Computed values

Tl$_{2}$CeMgSe$_{4}$ [P2/m, #10] by r²SCAN+rVV10 -> valence-band separation E$_{v1}$ − E$_{v2}$ 0.48 eV
diamond-cubic Ge by PBE (remark: without LO-TO splitting) -> maximum zone-center phonon frequency (no LO-TO splitting) 272 cm^-1; vs expt.: highest zone-centre phonon 300.6 cm⁻¹ (diamond, Raman)